We ran r²SCAN+rVV10 on cubic Ga$_8$SbAs$_7$ (F$\bar{4}$3m, No. 216) and found that its cell volume V is 1487 Å³ and its number of formula units Z is 4.

We ran r2SCAN on monoclinic MgCdPbSnTe$_4$ (P2/m, No. 10) and found that its cell volume V is 244.3 Å³ and its number of atoms in the cell is 8.

When tetragonal CaCuBi (P4/nmm, No. 129) is calculated with WC, the cell volume V (6 atoms) is 142.4 Å³ and the volume per atom is 23.73 Å³.

We ran r2SCAN on cubic ZnNi$_2$Sb (Fm$\bar{3}$m, No. 225) and found that its cell volume V (Z = 4) is 217.9 Å³ and its volume per atom is 13.62 Å³.

We ran PBEsol on fluorite-type PtSn$_2$ (Fm$\bar{3}$m, No. 225) and found that its cell volume V is 269.3 Å³ and its number of atoms in the cell is 12.

We ran HSE06 on BeMg3Se4 (R3m) and found that its cell volume V (hexagonal axes) is 575.2 Å³ and its number of formula units Z is 3.

When triclinic CuAgCdGeSe$_2$Te$_2$ (P1, No. 1) is calculated with HSE06, the cell volume V (Z = 1) is 221.0 Å³.

We ran r²SCAN+SOC on Li7BiO6 (R3) and found that its cell volume V (hexagonal axes, Z = 3) is 410.2 Å³ and its volume per atom is 9.766 Å³.

We ran WC on tetragonal Pb$_4$SbAsBr$_2$ (I$\bar{4}$m2, No. 119) and found that its cell volume V is 506.7 Å³, its number of atoms in the cell is 16 and its volume per atom is 31.67 Å³.

We ran HSE06 on orthorhombic YZn$_2$ (Imma, No. 74) and found that its cell volume V (Z = 4) is 243.9 Å³.

We ran PBEsol on orthorhombic InAlPAs (Pmm2, No. 25) and found that its cell volume V is 96.08 Å³ and its number of formula units Z is 1.

We ran MACE-MPA-0+D3(BJ) (machine-learned potential) on spinel CdAl$_2$S$_4$ and found that its cell volume V is 1075 Å³ and its number of formula units Z is 8.